Computed values

- SiO2 (Fd-3m), (110) surface, ending in half a plane of O over SiO: r2SCAN filled surface states above valence top 2.80 eV, empty surface states below conduction bottom 0.61 eV, tensile surface stress averaged over directions 0.9 N/m
- SnCa2S4 (Fddd): r²SCAN+rVV10 energy of formation -1.55 eV/atom
- WCs3Cl2F6 (C2/m): r²SCAN+U calculated band gap 2.19 eV
- apatite-type Ba5As3O12Cl: r2SCAN electrons per atom (filled shells, O 2p) 5.1, band centre from the valence band top (filled shells, O 2p) -1.55 eV, electrons per atom (filled shells, Cl 3p) 5.8, band centre from the valence band top (filled shells, Cl 3p) -1.47 eV
- type-IV clathrate Si: r2SCAN gap slope with pressure -40.4 meV/GPa, calculated gap slope with log volume 3.18 eV, calculated least direct gap slope with log volume 3.06 eV, hydrostatic bulk modulus 78.7 GPa; vs experiment: Si (Fd-3m): pressure slope of the gap = -14.4 meV/GPa (298 K, indirect gap), bulk modulus = 99 GPa (experimental reference value)
- YNi5Sb3 (Cmcm): r2SCAN mean Bader charge (Y) 1.69 e, mean Bader charge (Ni) -0.22 e, mean Bader charge (Sb) -0.19 e
- Hf3Lu4O12 (P-1), Nb_Hf, site 1a at 0 0 0: r²SCAN with HSE06 band edges unpaired electrons (charge +1) 0.00, unpaired electrons (charge 0) 1, unpaired electrons (charge -1) 2
- Bi2Pd2TiMg (I-42d): r2SCAN shear modulus 35.0 GPa, Young's modulus 93.7 GPa, Poisson ratio 0.34, density 9.00 g/cm³, hydrostatic bulk modulus 95.6 GPa, universal anisotropy index 0.18
- PdHf2Si2 (Immm): r2SCAN mean interband ε2 from 800 to 2500 nm 24
- ZnMgSeS (P3m1), mobile electrons: r²SCAN+SOC Seebeck coefficient at 900 K (doping 1e+18 per cm³) -438 μV/K, Seebeck coefficient at 900 K (doping 1e+19 per cm³) -246 μV/K, Seebeck coefficient at 900 K (doping 1e+20 per cm³) -92 μV/K
- kaolinite Al2Si2O9H4: r²SCAN+rVV10 mean phonon frequency (Al) 423 cm-1, mean phonon frequency (H) 1657 cm-1, mean phonon frequency (Si) 607 cm-1, mean phonon frequency (O) 522 cm-1
- NpY3Na3Se8 (R-3m): r²SCAN+rVV10 nearest neighbours (Np–Se) 2.84 Å, nearest neighbours (Y–Se) 2.86 Å, nearest neighbours (Na–Se) 3.00 Å